compound  space group  system  functional  conduction band minimum below the vacuum level [eV]
RbYTe2  P63/mmc, No. 194  (10-11) slab, half a plane of Y termination above Rb, from the bulk band edges  r²SCAN+rVV10  2.17
perovskite BaZrS3  Pnma  (010) surface, ending in S over Zr, from the bulk band edges  r²SCAN+rVV10  5.11
CaCo2F6  P-31m, No. 162  (10-11) slab, F termination above F and Co, from the bulk band edges  DFT-HSE06  2.33
elpasolite Cs2KFeF6  -  (111) slab, half a plane of K termination above Cs, from the bulk band edges  DFT-HSE06  0.98